Simulation summary

MgFe2O4 (space group Imma)
functional: HSE06
maximum absolute local magnetic moment on Fe (atomic-sphere integration): 3.99 μB
measured: MgFe2O4 (spinel, Fd-3m): ordered moment 3.89 μB (for Fe, Fe3+ on tetrahedral A site, 14 mol% Mg on A sites, neutron diffraction)

CuCo(PO4)2 (space group No. 11)
functional: HSE06
maximum absolute local magnetic moment on Co (atomic-sphere integration): 3.08 μB
maximum absolute local magnetic moment on O (atomic-sphere integration): 0.13 μB

Tm6IO12 (space group R-3)
functional: HSE06
remark: 4f moments left out
maximum absolute local magnetic moment on O (atomic-sphere integration): 0.13 μB
maximum absolute local magnetic moment on I (atomic-sphere integration): 0.11 μB

CuP2S6 (space group No. 15)
functional: HSE06
maximum absolute local magnetic moment on Cu (atomic-sphere integration): 0.39 μB

MgIrTaO6 (space group No. 102)
functional: HSE06
maximum absolute local magnetic moment on Ir (atomic-sphere integration): 0.87 μB
maximum absolute local magnetic moment on O (atomic-sphere integration): 0.14 μB